First-principles data

crystal	case	functional	remark	result
amorphous Ga2O3	Sb on Ga's site	HSE06	this method failed its lab check; a learned potential made the glass; often metastable	standard deviation of the (0/-1) charge transition level above the VBM across sites 0.27 eV
amorphous Ta2O5	Au on Ta's site	HSE06	this method failed its lab check; a learned potential made the glass	standard deviation of the (0/-1) charge transition level above the VBM across sites 0.43 eV; standard deviation of the (-1/-2) charge transition level above the VBM across sites 0.27 eV; standard deviation of the (-2/-3) charge transition level above the VBM across sites 0.42 eV; standard deviation of the (-3/-4) charge transition level above the VBM across sites 0.29 eV; standard deviation of the (0/-2) charge transition level above the VBM across sites 0.25 eV; standard deviation of the (-2/-4) charge transition level above the VBM across sites 0.29 eV
amorphous Si36.36N18.18O45.45 (at.%)	native O interstitial	HSE06	this method failed its lab check in oxides; a learned potential made the glass; HSE06 spreads holes too much in silica	standard deviation of the (+1/0) charge transition level above the VBM across sites 0.42 eV; standard deviation of the (0/-1) charge transition level above the VBM across sites 1.32 eV; standard deviation of the (-1/-2) charge transition level above the VBM across sites 0.36 eV; standard deviation of the (0/-2) charge transition level above the VBM across sites 0.79 eV
amorphous AlN	Zr on Al's site	HSE06	this method failed its lab check in oxides; a learned potential made the glass	standard deviation of the (+1/0) charge transition level above the VBM across sites 0.22 eV; standard deviation of the (0/-1) charge transition level above the VBM across sites 0.46 eV
amorphous Sr20Ti20O60 (at.%)	Sr-site Ba	HSE06	this method failed its lab check; a learned potential made the glass; the carrier often lies away from the defect	standard deviation of the (0/-1) charge transition level above the VBM across sites 0.16 eV
amorphous Te33.33O66.67 (at.%)	Te-site Ni	HSE06	this method failed its lab check; a learned potential made the glass	standard deviation of the (-1/-2) charge transition level above the VBM across sites 0.28 eV
amorphous Zr16.67Si16.67O66.67 (at.%)	holes trapped by the film itself	HSE06	this method failed its lab check; a learned potential made the glass	standard deviation of the (+2/+1) charge transition level above the VBM across sites 0.33 eV; standard deviation of the (+1/0) charge transition level above the VBM across sites 0.10 eV; standard deviation of the (+2/0) charge transition level above the VBM across sites 0.19 eV
amorphous Hf33.33O66.67 (at.%)	Co interstitial defect	HSE06	this method failed its lab check; a learned potential made the glass	standard deviation of the (+3/+2) charge transition level above the VBM across sites 0.22 eV; standard deviation of the (+2/+1) charge transition level above the VBM across sites 0.33 eV; standard deviation of the (+1/0) charge transition level above the VBM across sites 0.28 eV